Calculated properties

Q: What does r²SCAN give for crystalline HfWC2 on an a-HfO2 substrate (remark: a learned potential made the glass; this method failed its lab check)?
A: The effective work function is 3.966 eV.

Task: estimate the r²SCAN result for crystalline Ir3Be on an a-ZrO2 substrate (remark: a learned potential made the glass; this method failed its lab check).
Answer: effective work function 4.543 eV